Simulation summary

We ran HSE06 on ScOI (scandium oxyiodide) (space group P4/nmm, No. 129) and found that its calculated band gap is 3.1 eV.